Computed values

Q: What does GFN1-xTB (tight binding) give for tungstenite (WS2) (P63/mmc) (remark: doubtful: it relaxed to a cell whose proportions differ from the given one's by over 8%)?
A: The unit cell volume is 102.5 Å³, the number of atoms in the cell is 6 and the volume per atom is 17.08 Å³.

Task: estimate the AM05 result for ZrSH2 (R3m).
Answer: unit cell volume (hexagonal axes, 12 atoms) 131.6 Å³

Q: What does PET-MAD-S 1.6 (machine-learned potential) give for GaInN2 (P4/mmm)?
A: The unit cell volume is 44.36 Å³ and the number of formula units Z is 1.

Task: estimate the MACE-MPA-0 (machine-learned potential) result for triclinic CaMgTl2Br5Cl (P1).
Answer: unit cell volume (10 atoms) 321.7 Å³